Task: estimate the r2SCAN result for tetragonal VW2Os (No. 131).
Answer: unit cell volume (Z = 2) 119.8 Å³